DFT results

| Compound | Symmetry | Functional | Remark | Result |
|---|---|---|---|---|
| Ba3BiTe | No. 11 | r2SCAN+rVV10 | - | log-log slope of magnetic moment versus volume 0.11; K 21.6 GPa |
| Ni2FeTi3(PO4)6 | No. 146 | r2SCAN+U | - | log-log slope of magnetic moment versus volume 0.05; K 138 GPa |
| Ba3Mg4Ga4 | No. 71 | r2SCAN | - | log-log slope of magnetic moment versus volume 0.27; K 32.6 GPa |
| MoPt2-type VPt2 | - | r2SCAN | - | log-log slope of magnetic moment versus volume 4.57; K 238 GPa |
| Nb3Fe8Pt | P3m1 | r2SCAN | - | log-log slope of magnetic moment versus volume 1.13; K 170 GPa |
| Ba4ZnO | No. 63 | r2SCAN | - | log-log slope of magnetic moment versus volume -0.60; K 11.9 GPa |
| FeNi4Zn5 | P4/mmm | r2SCAN | - | log-log slope of magnetic moment versus volume 0.88; K 159 GPa |
| YScCr2B8 | Pmc21 | r2SCAN | - | log-log slope of magnetic moment versus volume 2.26; K 207 GPa |
| Sr2CuPdO4 | P4/mmm | r2SCAN | - | log-log slope of magnetic moment versus volume 0.29; K 115 GPa |
| Yb4Ge3O9F6 | No. 63 | r2SCAN | - | log-log slope of magnetic moment versus volume 0.01; K 139 GPa |
| Y2CuGe2 | No. 12 | r2SCAN | - | log-log slope of magnetic moment versus volume -0.30; K 91.3 GPa |
| NiAu5 | C2/m | r2SCAN | - | log-log slope of magnetic moment versus volume 3.19 |
| EuSnP | No. 129 | r2SCAN+rVV10 | - | log-log slope of magnetic moment versus volume 0.04; K 53.7 GPa |
| Sc8PtCu2 | No. 12 | r2SCAN | - | log-log slope of magnetic moment versus volume 0.24; K 78.3 GPa |
| TiV2Pt9 | No. 123 | r2SCAN | - | log-log slope of magnetic moment versus volume 0.88; K 251 GPa |
| Y2RuSi2 | C2/m | r2SCAN | - | log-log slope of magnetic moment versus volume -1.55; K 107 GPa |
| PrYbS3 | Cmcm | r2SCAN | 4f moments left out | log-log slope of magnetic moment versus volume -0.41; K 74.7 GPa |
| ScGa | Cmcm | r2SCAN | - | log-log slope of magnetic moment versus volume 0.36; K 82.4 GPa |
| CrPaSi2O8 | No. 119 | r2SCAN+U | - | log-log slope of magnetic moment versus volume 0.21; K 200 GPa |
| MnGeSe4 | No. 10 | r2SCAN+rVV10 | - | log-log slope of magnetic moment versus volume 0.34; K 25.0 GPa |
| Mn5Se8 | No. 164 | r2SCAN | - | log-log slope of magnetic moment versus volume 0.32; K 36.3 GPa |
| Ni2MnTi3(PO4)6 | No. 146 | r2SCAN+U | - | log-log slope of magnetic moment versus volume 0.00; K 132 GPa |
| MnTi4Se8 | No. 12 | r2SCAN | - | log-log slope of magnetic moment versus volume 1.36; K 43.8 GPa |
| MnRh3As4 | No. 6 | r2SCAN | - | log-log slope of magnetic moment versus volume 2.09; K 117 GPa |